DFT results

LaCuSe<sub>2</sub> (P2<sub>1</sub>/c) was studied in DFT (PBE), where its cell volume V (16 atoms) equals 377.1 Å³. Within DFT (r2SCAN), InGaZnO<sub>4</sub> (R3m) is found to have a cell volume V (hexagonal axes, Z = 3) of 244.5 Å³. Within DFT-LDA, TiNb4Al (P4/mmm) is found to have a cell volume V of 99.78 Å³ and a number of formula units Z of 1. MgSnN<sub>2</sub> (P3m1) was studied in DFT (PBE), where its cell volume V (Z = 1) equals 57.83 Å³. Within DFT (PBEsol), FeRh2S4 (Fd-3m) is found to have a cell volume V of 860.2 Å³ and a number of atoms in the cell of 56. Within SevenNet-l3i5 (machine-learned potential), CrMoN<sub>2</sub> (Pnnm) (remark: doubtful: the cells may differ in a second way, such as a distortion that only some of them made, so their differences needn't come from the stated change) is found to have a cell volume V of 73.30 Å³ and a number of atoms in the cell of 8. Within r2SCAN+rVV10, Ba₂ScPaO₆ (Fm-3m) is found to have a cell volume V (Z = 4) of 621.2 Å³ and a volume per atom of 15.53 Å³. Within MACE-MPA-0 (machine-learned potential), PbSiGe<sub>2</sub> (Pmm2) is found to have a cell volume V (4 atoms) of 106.0 Å³ and a volume per atom of 26.51 Å³. Within DFT (r2SCAN), Mg2SbN (P63/mmc) is found to have a cell volume V of 133.4 Å³, a number of atoms in the cell of 8 and a volume per atom of 16.68 Å³. Within DFT (r2SCAN), MoAl<sub>5</sub> (P6<sub>3</sub>22) is found to have a cell volume V (Z = 2) of 181.6 Å³. MgCr<sub>2</sub>O(PO<sub>4</sub>)<sub>2</sub> (Pnma) was studied in r2SCAN+U, where its cell volume V (Z = 4) equals 616.0 Å³ and its volume per atom equals 11.00 Å³. Within DFT-LDA, rock-salt ScAs (Fm-3m) is found to have a cell volume V (Z = 4) of 154.0 Å³.